La3AgSiS7 in P63, Al on Si's site by HSE06 → (-/+) CTL above the VBM 0.35 eV, (-/+) CTL below the CBM 2.45 eV
Ag3Au3Sn2 in Pmn21, 2 + 2 superlattice by r²SCAN → mean atomic volume 19.1 Å3/atom
Fe(C3H6O)2(SCN)2 in P-1 by r2SCAN+rVV10 → highest lattice vibrational frequency 3174 cm⁻¹, first moment of the normalized phonon density of states 1042 cm⁻¹, equivalent Debye temperature for the first phonon frequency moment 1999 K, largest phonon band gap 854 cm⁻¹, phonon zero-point energy EZP 193.8 meV/atom, gravimetric heat capacity at constant volume (298 K) 1.09 J g⁻¹ K⁻¹
Cs2SnBr5F in I4mm by r²SCAN → band gap Eg neglecting spin-orbit coupling (r2SCAN) 2.13 eV
Sc4FeZn3 in P4/mmm by r²SCAN → mean atomic volume 18.1 Å3/atom
Si2TeS2 in Cc by r2SCAN+rVV10 → mean atomic volume 30.2 Å3/atom
Hf4Co3Ir in R-3m by r²SCAN → second-order elastic constant C11 283 GPa, second-order elastic constant C12 113 GPa, second-order elastic constant C13 112 GPa, second-order elastic constant C33 280 GPa, second-order elastic constant C44 85.5 GPa, second-order elastic constant C14 0.5 GPa
Rb2ZnF6 in Fm-3m by r²SCAN → electron band mass 4.80 m_e
Ba2Mn2O5 in Pbam, at T = 600 K by r2SCAN+U → median heat-carrier MFP 20 nm, median phonon group velocity (heat-carrying modes) 3.1 km/s, thermal-conductivity-weighted median phonon lifetime 5.8 ps
BaAgScF6 in P-31c, mobile holes (h⁺) by r2SCAN + spin-orbit coupling (remark: The holes are so heavy that they may hop rather than move in bands, which the calculation assumes) → peak relaxation-time-normalized power factor at 300 K 0.90 ×10¹⁰ W/(m K² s), peak relaxation-time-normalized power factor at 600 K 0.63 ×10¹⁰ W/(m K² s), peak relaxation-time-normalized power factor at 900 K 0.45 ×10¹⁰ W/(m K² s)
PtAuF6 in P-1 by r²SCAN → mean atomic volume 13.9 Å3/atom
U2Pt2In in P4/mbm by rev-vdW-DF2+SOC (remark: not the ground state) → electronic DOS in a window of about ±0.2 eV centered on the Fermi energy 2.166 states/eV per atom, highest spin moment of any atom 1.255 μ_B, magnitude of the largest atomic orbital magnetic moment 1.764 μ_B
BePbSn2Te4 in P2/m by HSE06 → calculated band-gap energy 0.00 eV
MgCdZn4Se6 in Pmm2 by r²SCAN (remark: without LO-TO splitting) → highest Γ-point phonon frequency 335 cm⁻¹
ZnInGa2 in P21/m by r²SCAN → DOS at the Fermi level 0.32 per eV per atom
chalcopyrite AgFeSe2 in I-42d, on the r2SCAN structure by B3LYP → calculated band-gap energy 1.84 eV [observed: band gap 0.23 eV (chalcopyrite)]
NiPt3Al4 in R3 by r²SCAN → calculated band-gap energy 0.00 eV
CuAu-ordered GaAlN2, point defect N_i by r2SCAN with HSE06 band edges (remark: further charges may be stable) → (+/2+) CTL above the VBM 0.56 eV, (+/2+) CTL below the CBM 3.61 eV, (0/+) CTL above the VBM 2.06 eV, (0/+) CTL below the CBM 2.11 eV, (-/0) CTL above the VBM 3.15 eV, (-/0) CTL below the CBM 1.02 eV
Ca6GaN5 in P63/mcm, point defect Ga_i, under the most favorable growth conditions for the defect by r2SCAN with HSE06 band edges (remark: further charges may be stable) → defect formation energy E^f for a mid-gap Fermi level 1.28 eV
Cs2TcOBr5 in I4mm by r2SCAN+rVV10 → 5p-projected electron count per Cs site in the occupied bands 6.0, occupied Cs 5p band center relative to the valence band maximum -7.30 eV, 4d-projected electron count per Tc site in the occupied bands 5.1, occupied Tc 4d band center relative to the valence band maximum -3.74 eV, 2p-projected electron count per O site in the occupied bands 4.4, occupied O 2p band center relative to the valence band maximum -5.62 eV
In2SnTe in I-42d, Ge substituting for Sn, 1 in 8 by PBEsol0 (remark: doubtful) → calculated widest DOS gap near the Fermi level EF 0.657 eV, calculated electronic gap between occupied and empty levels 0.657 eV
VPt9Zn2 in P4/mmm by r2SCAN + spin-orbit coupling → magnetocrystalline anisotropy coefficient -0.27 MJ/m³, magneto-crystalline anisotropy energy E_MCA -0.29 meV per magnetic atom
HfZrTiNi2Pd2As4 in Pm, electrons by r2SCAN + spin-orbit coupling (remark: The undoped crystal's own electrons and holes change the coefficient by 10 μV/K or more up to 10²⁰ per cm³ at 300 K, up to 10²¹ at 600 K and up to 10²¹ at 900 K, and the second set's often at heavier doping and lower temperature too. Those values hang on the overlap, and on giving electrons and holes the same relaxation time. r2SCAN can close a real gap. HSE06 gives these bands no gap) → Seebeck coefficient (1e+18 cm⁻³ doping, 900 K) -6 uV/K, Seebeck coefficient (1e+19 cm⁻³ doping, 900 K) -6 uV/K, Seebeck coefficient (1e+20 cm⁻³ doping, 900 K) -11 uV/K, Seebeck coefficient (1e+21 cm⁻³ doping, 900 K) -51 uV/K
CaScHfIr2 in I-4m2 by r²SCAN → DOS at the Fermi level 0.44 per eV per atom